crystal, symmetry, theory, remark, bulk over shear modulus, longitudinal sound speed [km/s], transverse sound speed [km/s], mean sound speed [km/s], Debye temperature [K], minimum lattice thermal conductivity [W/(m K)]
LaSc2, No. 166, r2SCAN, "metallic, and in good metals electrons carry most of the heat", 1.50, 4.07, 2.42, 2.68, 262, 0.54
Sr6TiRu2O12, No. 12, r2SCAN, -, 1.81, 6.64, 3.75, 4.17, 519, 1.4
HfRhZnAl, No. 216, r2SCAN, "metallic, and in good metals electrons carry most of the heat", 4.16, 4.64, 1.98, 2.24, 267, 0.77
Hf2Ru3Al, No. 123, r2SCAN, "metallic, and in good metals electrons carry most of the heat", 2.06, 5.37, 2.91, 3.25, 387, 0.99